Calculated properties

BaLa2P (R-3m, no. 166) by r2SCAN+rVV10 -> net spin moment 0.25 μ_B/atom
PuCoC2 (Amm2), +1.5% biaxial strain in the (001) plane by PBEsol+SOC -> net spin moment 1.07 μ_B/atom
BaYCoMnO5 (Cm) by r2SCAN+U -> net spin moment 0.17 μ_B/atom
Mn5Si3B (P-62m, no. 189) by r²SCAN -> net spin moment 1.39 μ_B/atom